compound  symmetry  case  functional  remark  result  experiment
orthorhombic Zr3ZnO(130) surface  Cmcm  -  r²SCAN  -  surface energy per unit area 1.63 J/m2  -
RbPtF6  P-1  -  HSE06  -  calculated Eg^dir 1.58 eV  -
Co2FeAl(111) (Fm-3m)/RbDyO2(0001) (R-3m) interface  -  -  r2SCAN+rVV10 with HSE06 band edges  this method failed a lab check: a barrier's change between two metals on one substrate; 4f levels left out  barrier height ΦBn 4.31 eV; barrier height ΦBp 0.72 eV  -
h-BN  -  C_B–Mg_B center  r²SCAN  C_B–Mg_B(-2) has rearranged away from the named sites  pairing energy (C_B¹⁻ + Mg_B¹⁻ → (C_B-Mg_B)²⁻, energy released on pairing) 0.96 eV  -
Hg3SnSeTe3  P4/mmm  -  HSE06  without LO-TO splitting  maximum zone-center phonon frequency (no LO-TO splitting) 137 1/cm  -
monoclinic Sr2Co(OH)6  P2_1/c  -  HSE06  -  calculated Eg^dir 4.73 eV  -
triclinic Hf5Ti2C7  P-1  point defect Zr_Hf (site 3 of 3), 1 in 10  r2SCAN+D3(BJ)  -  substitutional energy 0.19 eV  -
orthorhombic ordered Sr0.5Ca1.5Sn(010) surface  Pmc2_1  Ca-terminated, with Sn beneath  r²SCAN  -  outward displacement of the outermost Ca atoms relative to the slab centre -0.31 Å  -
SrPd2Al9  I41/amd  -  r²SCAN  -  450 nm reflectance 66 %; 550 nm reflectance 67 %; 633 nm reflectance 69 %; 650 nm reflectance 70 %  -
Ca3ZnAl  Cmcm  -  r²SCAN  -  ε2 at 3 eV excluding the intraband (Drude) term 6.4; ε2 at 5 eV excluding the intraband (Drude) term 3.2  -
monoclinic Ba2SnTe3  C2/c  hole carriers  HSE06+SOC  -  Seebeck coefficient at 600 K and a carrier concentration of 1e+18 cm⁻³ 742 uV/K; Seebeck coefficient at 600 K and a carrier concentration of 1e+19 cm⁻³ 544 uV/K; Seebeck coefficient at 600 K and a carrier concentration of 1e+20 cm⁻³ 346 uV/K; Seebeck coefficient at 600 K and a carrier concentration of 1e+21 cm⁻³ 148 uV/K  -
orthorhombic Ca2SnSe2S  Imm2  +2.25% biaxial strain in the (001) plane, other dimensions held  LDA  -  strain energy 10.38 meV/atom; ⟨σ∥⟩ (tension positive) 2.886 GPa  -
half-Heusler YAuPb  -  free carriers (electrons)  r2SCAN+SOC  The undoped crystal's own electrons and holes change the coefficient by 10 μV/K or more up to 10²⁰ per cm³ at 300 K, up to 10²⁰ at 600 K and up to 10²⁰ at 900 K, and the second set's often at heavier doping and lower temperature too. Those values hang on the overlap, and on giving electrons and holes the same relaxation time. r2SCAN can close a real gap. HSE06 gives these bands no gap  maximum PF/τ at 300 K 12 ×10¹⁰ W/(m K² s); maximum PF/τ at 600 K 39 ×10¹⁰ W/(m K² s); maximum PF/τ at 900 K 77 ×10¹⁰ W/(m K² s)  -
monoclinic BaSr2Mn2Si4O14(100) surface  C2  terminated by half a layer of BaMn2, with 2 O beneath, from the bulk band edges  r2SCAN+U  -  surface EA 2.44 eV  -
TiSb2(112) (I4/mcm) on a NaBiO3(0001) (R-3) substrate  -  -  r2SCAN+rVV10  -  minimum distance across the interface d_min 1.68 Å; interfacial dipole shift 1.07 eV  -
orthorhombic Rb2CuMgF6  Pmmm  -  r2SCAN+U  -  calculated Eg^dir 2.17 eV  -
hexagonal AuTaS2  P-6m2  -  r²SCAN  -  volume-normalised absorption cross-section of a small spherical particle in water over 400–700 nm 10 μm²/μm³; volume-normalised absorption cross-section of a small spherical particle in water over 700–1350 nm 1.9 μm²/μm³  -
Tl2LaYSe4  P2/m  -  r2SCAN+rVV10  -  electron DOS mass mde 1.2 m0; conduction band effective density of states Nc at 300 K 3.3e+19 cm⁻³; energy distance from the lowest conduction band to the next 0.09 eV; hole effective mass mh* 0.33 m0; hole DOS effective mass 0.34 m0; effective density of states for holes at T = 300 K 5e+18 cm⁻³  -
SrScIn2  Pmma  -  r²SCAN  -  ε2 at 3 eV excluding the intraband (Drude) term 11; ε2 at 5 eV excluding the intraband (Drude) term 6.8  -
C17H11Cl6NO4  P-1  -  r2SCAN+rVV10  -  number of electrons in occupied 2p states per C atom 2.5; centre of gravity of the occupied C 2p states with respect to the top of the valence band -5.11 eV; number of electrons in occupied 1s states per H atom 0.7; centre of gravity of the occupied H 1s states with respect to the top of the valence band -5.13 eV; number of electrons in occupied 2p states per O atom 4.4; centre of gravity of the occupied O 2p states with respect to the top of the valence band -3.43 eV  -
Pnma CaSnO3(100) on P21/c LaTaO4(100)  -  -  r2SCAN+rVV10  -  ideal work of separation 1.47 J/m2; minimum distance across the interface d_min 2.32 Å; interfacial dipole shift 0.596 eV  -
orthorhombic LaVS3  Pnma  -  r²SCAN  -  C44 55.2 GPa; C55 52.3 GPa; C66 64.2 GPa  -
tetragonal HfZr2Ni4Sb4  I-42m  free carriers (electrons)  r2SCAN+SOC  The undoped crystal's own electrons and holes change the coefficient by 10 μV/K or more up to 10¹⁸ per cm³ at 600 K and up to 10¹⁹ at 900 K, and the second set's often at heavier doping and lower temperature too. Those values hang on the gap, and on giving electrons and holes the same relaxation time. HSE06 gives these bands a gap of 0.82 eV  Seebeck coefficient at 900 K and a carrier concentration of 1e+18 cm⁻³ -206 uV/K; Seebeck coefficient at 900 K and a carrier concentration of 1e+19 cm⁻³ -426 uV/K; Seebeck coefficient at 900 K and a carrier concentration of 1e+20 cm⁻³ -326 uV/K; Seebeck coefficient at 900 K and a carrier concentration of 1e+21 cm⁻³ -146 uV/K  -
NbV5C3  C2/m  -  r²SCAN  -  unscreened plasma energy of the conduction electrons 3.53 eV; lowest principal unscreened plasma frequency 3.28 eV; solar absorptivity of the opaque material 42 %; T_lum (film thickness 10 nm) 20 %; interband ε2 averaged over 800–2500 nm 37  -
alpha-Ca3Al2N4  -  -  r²SCAN  -  energy above the hull (EAH) 0.0 meV/atom; cohesive energy 4.96 eV per atom; mass density 3.13 g cm⁻³  Ca3Al2N4 (monoclinic, first polymorph): density 3.097 g/cm³ (single crystal, calculated from X-ray cell)
tetragonal Hf2TiPd  P4/mmm  -  r²SCAN  -  logarithmic volume derivative of the magnetic moment 2.10; B 125 GPa  -
O1-NiO2  P-3m1  interstitial Cu  r2SCAN+rVV10 with HSE06 band edges  further charges may be stable  zero-phonon line energy E_ZPL for capture of a hole by the defect with charge +1 1.30 eV; relaxation energy for hole capture in charge state +1 0.16 eV; free-to-bound emission peak (radiative hole capture, initial q = +1) 1.14 eV; free-to-bound emission linewidth at 300 K (hole capture in charge state +1) 0.21 eV  -
cubic CsMn(CN)3  Fm-3m  at 600 K  r²SCAN  -  isochoric heat capacity per unit volume 2.20 MJ/(m³ K)  -
orthorhombic Hf4AuZn3  Pmm2  -  r²SCAN  -  unscreened plasma energy of the conduction electrons 3.87 eV; lowest principal unscreened plasma frequency 2.15 eV; lowest-energy plasmon 15.02 eV; plasmonic figure of merit −ε′/ε″ at 633 nm 0.21; solar absorptivity of the opaque material 44 %; T_lum (film thickness 10 nm) 36 %  -
cubic FeCo4Al3  Im-3m  -  r²SCAN  -  bulk elastic modulus 202 GPa  -
Gd(OH)2Cl  Pnma  -  r2SCAN+rVV10  -  calculated energy band gap 4.58 eV  -
tetragonal AgIn2PSe2  I-4m2  -  r2SCAN and r2SCAN+rVV10  -  high-frequency dielectric constant 9.07; ionic contribution to the dielectric constant 2.89; refractive index (RI) 3.01; birefringence magnitude 0.066; below-gap reflectance 0.251; electronic polarizability volume 28.1 Å³ per formula unit  -